Calculated properties

[SOGGA] rhombohedral Br6KPb2Tl [#146]: Debye temperature from elastic constants = 96.56 K
[DFT (PBEsol)] MgPd2Sb [Fm-3m], (110) surface, 11.4 Å film: electron work function = 4.28 eV
[r2SCAN meta-GGA] orthorhombic Pd6RhZn5 [#65]: ε2 at 3 eV excluding the intraband (Drude) term = 11, ε2 at 5 eV excluding the intraband (Drude) term = 5.4
[r²SCAN+rVV10] monoclinic BaBi2PdPt [#11]: unscreened Drude plasma frequency ħω_p = 3.83 eV, minimum unscreened plasma energy over polarizations = 2.53 eV, lowest plasmon energy = 10.84 eV, plasmonic quality factor −ε1/ε2 at 633 nm = 0.29, fraction of incident sunlight absorbed by an opaque specimen = 45 %, fraction of daylight transmitted by a 10-nm-thick film = 46 %
[r2SCAN meta-GGA] monoclinic La4PSn2 [#12]: logarithmic volume derivative of the magnetic moment = 1.70, B = 48.1 GPa
[revPBE] La4FeSb2S10 [Pbcm]: spin moment at the Fe site = 3.07 μB
[r2SCAN meta-GGA] Ir on CdSe(000-1): interfacial energy = 1.67 J m-2
[r2SCAN meta-GGA] tetragonal AcAl4PtSi2 [#123]: PDOS(EF) of actinium 6d orbitals per eV per atom of Ac = 0.31, PDOS(EF) of actinium 5f orbitals per eV per atom of Ac = 0.16, PDOS(EF) of platinum 5d orbitals per eV per atom of Pt = 0.058, PDOS(EF) of aluminum 3p orbitals per eV per atom of Al = 0.14, PDOS(EF) of silicon 3p orbitals per eV per atom of Si = 0.21
[r2SCAN meta-GGA] orthorhombic Ni6RhZn [#69]: magnetization = 0.59 T, electron spin polarisation at εF = -63 %
[r²SCAN+U] monoclinic F3Fe2N [#14]: largest local moment = 3.65 μB, magnetization = 0.00 T, energy of the lowest non-ferromagnetic order relative to the ferromagnetic state = -322 meV per magnetic atom
[r2SCAN meta-GGA] tetragonal FePTa4 [#124], -2.4% (001) biaxial strain: atomic volume = 15.2 Å^3/atom
[r²SCAN and r²SCAN+rVV10] orthorhombic ordered Hg0.25Zn0.75Te [#31] (remark: signs depend on the cell's orientation): optical-phonon contribution to the Pockels tensor element r33 = -1.27 pm/V, optical-phonon contribution to the Pockels tensor element r13 = 1.06 pm/V, optical-phonon contribution to the Pockels tensor element r23 = 0.86 pm/V, optical-phonon contribution to the Pockels tensor element r51 = 0.73 pm/V, optical-phonon contribution to the Pockels tensor element r42 = 0.68 pm/V